Computed values

According to r2SCAN meta-GGA, rhombohedral SrNiBr6 (space group R-3) has an arithmetic mean of the Voigt and Reuss shear moduli of 7.15 GPa, a Hill-averaged Young's modulus of 19.68 GPa, an elastic stiffness c11 of 38.04 GPa, an elastic stiffness c12 of 18.59 GPa and an elastic stiffness c13 of 20.35 GPa.
According to MACE-MPA-0+D3(BJ) (machine-learned potential), LuScGe2O7 (space group C2) has an arithmetic mean of the Voigt and Reuss shear moduli of 48.76 GPa, a Hill-averaged Young's modulus of 131.3 GPa, a Poisson's ratio (Voigt–Reuss–Hill average) of 0.347, a polycrystalline longitudinal elastic wave velocity vl of 6.125 km s⁻¹, a transverse wave speed cT in a polycrystalline solid of 2.966 km s⁻¹ and a Debye temperature (elastic) of 422.1 K.